DFT results

We ran r2SCAN on the Sr-Ag-Al compound SrAg₂Al₅ [Immm] and found that its Sr 4d projected DOS at the Fermi level (states/eV per Sr atom) is 0.25, its Ag 4d projected DOS at the Fermi level (states/eV per Ag atom) is 0.047 and its Al 3p projected DOS at the Fermi level (states/eV per Al atom) is 0.25.
When the Ca-Zn-Pb compound CaZnPb [P6₃mc] is calculated with r2SCAN, the Ca 3d projected DOS at the Fermi level (states/eV per Ca atom) is 0.11, the Zn 3d projected DOS at the Fermi level (states/eV per Zn atom) is 0.003, the Pb 6s projected DOS at the Fermi level (states/eV per Pb atom) is 0.007 and the Pb 6p projected DOS at the Fermi level (states/eV per Pb atom) is 0.092.
When the Sr-La-Au compound Sr₃La₃Au₄ [Amm2] is calculated with r2SCAN, the Sr 4d projected DOS at the Fermi level (states/eV per Sr atom) is 0.59, the La 5d projected DOS at the Fermi level (states/eV per La atom) is 1.26, the La 4f projected DOS at the Fermi level (states/eV per La atom) is 0.11 and the Au 5d projected DOS at the Fermi level (states/eV per Au atom) is 0.049.
We ran r2SCAN on the V-Ga compound VGa [P2₁/m] and found that its V 3d projected DOS at the Fermi level (states/eV per V atom) is 0.18, its Ga 4s projected DOS at the Fermi level (states/eV per Ga atom) is 0.019 and its Ga 4p projected DOS at the Fermi level (states/eV per Ga atom) is 0.058.
When the Sc-Zr-Ir compound ScZr₃Ir₄ [Pmmm] is calculated with r2SCAN, the Sc 3d projected DOS at the Fermi level (states/eV per Sc atom) is 0.53, the Zr 4d projected DOS at the Fermi level (states/eV per Zr atom) is 0.88 and the Ir 5d projected DOS at the Fermi level (states/eV per Ir atom) is 0.48.
We ran r2SCAN on palladium indium selenide (Pd₄InSe₈) [F-43m] and found that its Pd 4d projected DOS at the Fermi level (states/eV per Pd atom) is 0.69, its In 5s projected DOS at the Fermi level (states/eV per In atom) is 0.070, its In 5p projected DOS at the Fermi level (states/eV per In atom) is 0.31 and its Se 4p projected DOS at the Fermi level (states/eV per Se atom) is 0.64.
When YMg4Pt2 [P42/mnm] is calculated with r2SCAN, the Y 4d projected DOS at the Fermi level (states/eV per Y atom) is 1.29 and the Pt 5d projected DOS at the Fermi level (states/eV per Pt atom) is 0.16.
We ran r2SCAN on the Y-Co-Ni compound Y₃Co₂Ni [P4/mmm] and found that its Y 4d projected DOS at the Fermi level (states/eV per Y atom) is 0.42, its Co 3d projected DOS at the Fermi level (states/eV per Co atom) is 0.17 and its Ni 3d projected DOS at the Fermi level (states/eV per Ni atom) is 0.24.
We ran r2SCAN on Y5NiS4 [C2/m] and found that its Y 4d projected DOS at the Fermi level (states/eV per Y atom) is 0.73, its Ni 3d projected DOS at the Fermi level (states/eV per Ni atom) is 0.24 and its S 3p projected DOS at the Fermi level (states/eV per S atom) is 0.076.
We ran r2SCAN on lanthanum cobalt silicide (La₂Co₂Si) [C2/c] and found that its La 5d projected DOS at the Fermi level (states/eV per La atom) is 0.24, its La 4f projected DOS at the Fermi level (states/eV per La atom) is 0.034, its Co 3d projected DOS at the Fermi level (states/eV per Co atom) is 0.28 and its Si 3p projected DOS at the Fermi level (states/eV per Si atom) is 0.18.
We ran r2SCAN on sodium tantalum vanadium selenide (Na₂TaVSe₄) [P-6m2] and found that its Ta 5d projected DOS at the Fermi level (states/eV per Ta atom) is 0.54, its V 3d projected DOS at the Fermi level (states/eV per V atom) is 0.54 and its Se 4p projected DOS at the Fermi level (states/eV per Se atom) is 0.057.
When Ca2PdAl3 [R-3m] is calculated with r2SCAN, the Ca 3d projected DOS at the Fermi level (states/eV per Ca atom) is 0.43, the Pd 4d projected DOS at the Fermi level (states/eV per Pd atom) is 0.20 and the Al 3p projected DOS at the Fermi level (states/eV per Al atom) is 0.44.
When Sc₃SiTe₂ [C2/m] is calculated with r2SCAN, the Sc 3d projected DOS at the Fermi level (states/eV per Sc atom) is 0.75, the Si 3p projected DOS at the Fermi level (states/eV per Si atom) is 0.060, the Te 5s projected DOS at the Fermi level (states/eV per Te atom) is 0.003 and the Te 5p projected DOS at the Fermi level (states/eV per Te atom) is 0.059.
When the Sc-Pd-Au compound Sc₆PdAu₅ [Cmmm] is calculated with r2SCAN, the Sc 3d projected DOS at the Fermi level (states/eV per Sc atom) is 0.72, the Pd 4d projected DOS at the Fermi level (states/eV per Pd atom) is 0.19 and the Au 5d projected DOS at the Fermi level (states/eV per Au atom) is 0.088.
When lanthanum palladium germanide (LaPd₃Ge₂) [C2/m] is calculated with r2SCAN, the La 5d projected DOS at the Fermi level (states/eV per La atom) is 0.54, the La 4f projected DOS at the Fermi level (states/eV per La atom) is 0.075, the Pd 4d projected DOS at the Fermi level (states/eV per Pd atom) is 0.28, the Ge 4s projected DOS at the Fermi level (states/eV per Ge atom) is 0.030 and the Ge 4p projected DOS at the Fermi level (states/eV per Ge atom) is 0.47.
When the Mg-Zn-In compound Mg₂ZnIn₈ [P4/mmm] is calculated with r2SCAN, the Zn 3d projected DOS at the Fermi level (states/eV per Zn atom) is 0.011, the In 5s projected DOS at the Fermi level (states/eV per In atom) is 0.13 and the In 5p projected DOS at the Fermi level (states/eV per In atom) is 0.33.
When barium nickel antimonide (BaNi₂Sb₂) [C2/m] is calculated with r2SCAN, the Ba 5d projected DOS at the Fermi level (states/eV per Ba atom) is 0.52, the Ni 3d projected DOS at the Fermi level (states/eV per Ni atom) is 0.72, the Sb 5s projected DOS at the Fermi level (states/eV per Sb atom) is 0.033 and the Sb 5p projected DOS at the Fermi level (states/eV per Sb atom) is 0.49.
We ran r2SCAN on CeNiP [P63/mmc] and found that its Ce 5d projected DOS at the Fermi level (states/eV per Ce atom) is 0.36, its Ce 4f projected DOS at the Fermi level (states/eV per Ce atom) is 1.57, its Ni 3d projected DOS at the Fermi level (states/eV per Ni atom) is 0.14 and its P 3p projected DOS at the Fermi level (states/eV per P atom) is 0.070.
When Mg5Pt3 [C2/m] is calculated with r2SCAN, the Pt 5d projected DOS at the Fermi level (states/eV per Pt atom) is 0.14.
When Cu₂GaSe₂S [Cc] is calculated with r2SCAN, the Cu 3d projected DOS at the Fermi level (states/eV per Cu atom) is 0.61, the Ga 4s projected DOS at the Fermi level (states/eV per Ga atom) is 0.009, the Ga 4p projected DOS at the Fermi level (states/eV per Ga atom) is 0.044, the Se 4p projected DOS at the Fermi level (states/eV per Se atom) is 0.55 and the S 3p projected DOS at the Fermi level (states/eV per S atom) is 0.52.
When the Ca-Pd-Zn compound Ca₂PdZn₆ [P-3m1] is calculated with r2SCAN, the Ca 3d projected DOS at the Fermi level (states/eV per Ca atom) is 0.51, the Pd 4d projected DOS at the Fermi level (states/eV per Pd atom) is 0.17 and the Zn 3d projected DOS at the Fermi level (states/eV per Zn atom) is 0.007.
We ran r2SCAN on vanadium cobalt gold carbide (V₄CoAuC₂) [P-6m2] and found that its V 3d projected DOS at the Fermi level (states/eV per V atom) is 1.10, its Co 3d projected DOS at the Fermi level (states/eV per Co atom) is 0.61, its Au 5d projected DOS at the Fermi level (states/eV per Au atom) is 0.13 and its C 2p projected DOS at the Fermi level (states/eV per C atom) is 0.052.
We ran r2SCAN on the Sr-Ca-Au compound SrCa₄Au₅ [P4/mmm] and found that its Sr 4d projected DOS at the Fermi level (states/eV per Sr atom) is 0.86, its Ca 3d projected DOS at the Fermi level (states/eV per Ca atom) is 0.66 and its Au 5d projected DOS at the Fermi level (states/eV per Au atom) is 0.049.
We ran r2SCAN on barium platinum silver germanide (Ba₂Pt₄AgGe₃) [P-4m2] and found that its Ba 5d projected DOS at the Fermi level (states/eV per Ba atom) is 0.48, its Pt 5d projected DOS at the Fermi level (states/eV per Pt atom) is 0.34, its Ag 4d projected DOS at the Fermi level (states/eV per Ag atom) is 0.074, its Ge 4s projected DOS at the Fermi level (states/eV per Ge atom) is 0.055 and its Ge 4p projected DOS at the Fermi level (states/eV per Ge atom) is 0.61.